Simulation summary

SrO in R3̄m, no. 166, (011̄2) facet / DFT-r2SCAN (remark: on (01−12), C next to Sr, H to O) / final-state energy for CH₄ dissociation onto adjacent sites (r2SCAN) 0.01 eV